Calculated properties

Crystal, Space group, Method, Total spin magnetization with SOC [μB per formula unit]
SnIn2Sr8, "Immm, no. 71", DFT-r2SCAN, 1.44
Cs4Tl2O, R-3m, DFT-r2SCAN, 0.00
Pu2SrCs3O9, "Cm, no. 8", r2SCAN+U, 0.92
IrY4Cl5, "C2/m, no. 12", r2SCAN+rVV10, 0.70
BiSnLa4O, "Cmcm, no. 63", r2SCAN+rVV10, 1.92
Bi3Ca2Sr3, "P6_3/mcm, no. 193", r2SCAN+rVV10, 0.96
Sn2Co3Ni3Li4O16, "Cm, no. 8", r2SCAN+U, 3.00
WSb3P6O24, "R3, no. 146", r2SCAN+U, 1.00